{"formula": "SrTb₂O₄", "sg": "Pnma, #62", "case": "at 600 kelvin", "xc": "r2SCAN meta-GGA", "cubic forces at classical thermal displacements percent of harmonic": 21, "four phonon percent of heat carrying phonons scattering": 17, "tunnelling percent of conductivity": 27}
{"formula": "Cs₂LiAmI₆", "sg": "Fm3̄m, #225", "xc": "r²SCAN+rVV10", "mean Bader basin volume (Cs) [Å³]": 43.1, "mean Bader basin volume (Li) [Å³]": 4.1, "mean Bader basin volume (Am) [Å³]": 21.7, "mean Bader basin volume (I) [Å³]": 52.5}
{"formula": "Ti₂Se₃Te", "sg": "P6̄m2, #187", "case": "[0001] axis strained uniaxially by -2.4%", "xc": "rev-vdW-DF2", "volume [Å³/atom]": 22.7}
{"formula": "Li₇MoO₆", "sg": "P1, #1", "xc": "r²SCAN+U", "electron density of states mass [m_e]": 5.3, "effective density of conduction states at 300 K [per cm³]": 3.1e+20, "distance to the next conduction band of its spin [eV]": 0.07, "distance to the conduction bottom of the other spin [eV]": 0.55, "hole mass [m_e]": 7.1, "hole density of states mass [m_e]": 9.4}
{"formula": "BaAgAuSn2", "sg": "I-4m2", "xc": "r2SCAN meta-GGA", "states at the Fermi level [per eV per atom]": 0.35}
{"formula": "Sr4CaFe5O15", "sg": "P4/m", "xc": "r²SCAN+U", "shear modulus [GPa]": 101, "Young's modulus [GPa]": 251, "Poisson ratio": 0.25, "density [g/cm³]": 5.35, "hydrostatic bulk modulus [GPa]": 166, "universal anisotropy index": 0.04}
{"formula": "ScMnPd₆", "sg": "P4/mmm, #123", "xc": "r2SCAN meta-GGA", "elastic constant (C11) [GPa]": 195, "elastic constant (C12) [GPa]": 142, "elastic constant (C13) [GPa]": 141, "elastic constant (C33) [GPa]": 195, "elastic constant (C44) [GPa]": 85.3, "elastic constant (C66) [GPa]": 86.3}
{"formula": "VCrB₄", "sg": "Immm, #71", "xc": "r2SCAN meta-GGA", "reflectance (450 nm) [%]": 50, "reflectance (550 nm) [%]": 52, "reflectance (633 nm) [%]": 53, "reflectance (650 nm) [%]": 54}
{"formula": "NiInTiS3", "sg": "P21/m", "xc": "r2SCAN meta-GGA", "volume [Å³/atom]": 19.5}
{"formula": "TaNiIr", "sg": "Pnma, #62", "xc": "r2SCAN meta-GGA", "net magnetic moment [μB/atom]": 0.00}
{"formula": "C₁₉H₂₄Cl₂N₂O₉", "sg": "P1, #1", "xc": "r²SCAN+rVV10", "shear modulus [GPa]": 5.6, "Young's modulus [GPa]": 14.8, "Poisson ratio": 0.32, "density [g/cm³]": 1.57, "hydrostatic bulk modulus [GPa]": 13.3, "universal anisotropy index": 2.9}
{"formula": "B2 IrAl", "sg": "Pm-3m", "case": "Ir 4f core level, reference: iridium, in space group 225", "xc": "r2SCAN meta-GGA", "binding energy from the Fermi level [eV]": 60.97, "binding energy shift [eV]": 0.17, "initial state part of the shift [eV]": -0.06, "screening part of the shift [eV]": 0.23}
{"formula": "LaSc₂Ga₃", "sg": "P4/mmm, #123", "xc": "DFT (PBEsol)", "lowest optical phonon at the zone centre (negative if imaginary) [cm⁻¹]": 79.01}
{"formula": "Li2CaGeO4", "sg": "I-42m", "case": "Li on Ca's site, in the growth that favours it most", "xc": "r²SCAN with HSE06 band edges", "remark": "further charges may be stable", "formation energy with Fermi level at valence band top (charge +1) [eV]": 2.06, "formation energy with Fermi level at valence band top (charge 0) [eV]": 2.04, "formation energy with Fermi level at valence band top (charge -1) [eV]": 3.43}
{"formula": "Th₄CSe₃", "sg": "R3̄m, #166", "xc": "isotropic Eliashberg theory in PBEsol", "superconducting temperature by isotropic Eliashberg theory [K]": 0.2}
{"formula": "TiMoN₂", "sg": "P6₃/mmc, #194", "case": "+1.5% shear deformation between [11̄00] and [0001]", "xc": "vdW-DF-cx", "calculated band gap [eV]": 0.00}
{"formula": "SrZn₂In", "sg": "F4̄3m, #216", "xc": "HISS", "density of states within about 0.2 eV of the Fermi level [states/eV per atom]": 0.323, "elastic constant C11 [GPa]": 53.05, "elastic constant C12 [GPa]": 30.67, "elastic constant C44 [GPa]": -2.74}
{"formula": "P4mm BaTiO3(110) on Fm-3m HfO2(110)", "xc": "r²SCAN+rVV10", "work of separation [J/m²]": 1.99, "shortest distance across [Å]": 1.93, "interface dipole [eV]": -0.0878}
{"formula": "AcNiReO₆", "sg": "P312, #149", "xc": "r²SCAN+U", "mean electron effective mass [m_e]": 1.10}
{"formula": "Cu₂OI", "sg": "I4̄2d, #122", "xc": "r2SCAN meta-GGA", "formation energy [eV/atom]": -0.35}
{"formula": "KLi₂PbF₈", "sg": "P1̄, #2", "xc": "r2SCAN meta-GGA", "mean Bader basin volume (K) [Å³]": 19.8, "mean Bader basin volume (Li) [Å³]": 3.2, "mean Bader basin volume (Pb) [Å³]": 12.8, "mean Bader basin volume (F) [Å³]": 16.0}
{"formula": "RbLiMgS₂", "sg": "I4̄m2, #119", "xc": "r2SCAN meta-GGA", "electron mass (in the ab plane) [m_e]": 0.30, "electron mass (along c) [m_e]": 0.35}
{"formula": "AgTe₂", "sg": "P6₃/mmc, #194", "xc": "r²SCAN+rVV10", "mean Bader basin volume (Ag) [Å³]": 20.2, "mean Bader basin volume (Te) [Å³]": 35.8}
{"formula": "In2Al3As5", "sg": "I-4m2", "case": "at 4 GPa", "xc": "r²SCANh", "volume [Å³/atom]": 23.6}
{"formula": "Mg₂Hg₅S₇", "sg": "R3m, #160", "case": "+1.5% shear deformation between [0001] and [11̄00]", "xc": "HSE06 hybrid DFT", "lowest optical phonon at the zone centre (negative if imaginary) [cm⁻¹]": 17.44}
{"formula": "ZnNiTe", "sg": "R3m, #160", "xc": "r²SCAN+rVV10", "bulk modulus [GPa]": 46}
{"formula": "TaVRhPt", "sg": "Pmmm, #47", "xc": "r2SCAN meta-GGA", "quadrupole coupling size (V) [MHz]": 0.830, "highest NQR line (V) [MHz]": 0.178, "field gradient Vzz (Rh) [×10²¹ V/m²]": -2.00}
{"formula": "La2Ni3RuSn4", "sg": "P-4m2", "xc": "r2SCAN meta-GGA", "mean Bader charge (La) [e]": 1.54, "mean Bader charge (Ni) [e]": -0.60, "mean Bader charge (Ru) [e]": -0.79, "mean Bader charge (Sn) [e]": -0.12}
{"formula": "Mg₃FeAl₉Si₅", "sg": "P6̄2m, #189", "case": "Cu_Al (3-fold site), 1 out of 18", "xc": "HSE06 hybrid DFT", "remark": "doubtful: it includes the strain energy of another functional's geometry", "substitution energy [eV]": 0.27}
{"formula": "Mn₃Cr(PO₄)₆", "sg": "R3, #146", "xc": "r²SCAN+U", "volume [Å³/atom]": 11.9}
{"formula": "La₂Zr₂O₇(110) (Fd3̄m) with a TaRuSb(110) (F4̄3m) overlayer", "xc": "r²SCAN+rVV10", "work of separation [J/m²]": 1.20, "shortest distance across [Å]": 1.92, "interface dipole [eV]": 1.52}
{"formula": "CaMg₂Se₃", "sg": "Immm, #71", "xc": "r²SCAN+D4", "volume [Å³/atom]": 22.1}